1. ScNbGaC (No. 187): r²SCAN g(EF) 0.32 per eV per atom
2. Cu3BiS2Te2 (Cmm2): PET-OMat-S (machine-learned potential) lowest ω_opt(Γ) (< 0 if imaginary) -46.93 1/cm
3. Ir5Zn2AlB2 (P4/mbm): r²SCAN shear modulus G 111 GPa, Young's modulus E 292 GPa, lateral contraction ratio ν 0.31, ρ 15 g/cm^3, bulk modulus under hydrostatic loading 254 GPa, A^U 0.21
4. Sr2FeAlO6 (No. 225), temperature: 300: Boltzmann equation in the hybrid HSE06 (remark: without scattering by spins) direction-averaged lattice thermal conductivity κ_lat at 300 K from the HSE06 phonon BTE 8.91 W/m·K, smallest principal value of the lattice thermal conductivity tensor at 300 K (HSE06) 8.91 W/m·K, maximum-to-minimum directional phonon thermal conductivity ratio at 300 K from HSE06 1